monoclinic Te2ICl (No. 12) by derived from a calculation of effective masses (r²SCAN on HSE06+D3's structure, without spin-orbit coupling) => electron–hole directional contrast (r2SCAN) 26.6
YAgTe2 (P-421m) by derived from a calculation of effective masses (r²SCAN on HSE06+D3's structure, without spin-orbit coupling) => electron–hole directional contrast (r2SCAN) 1.1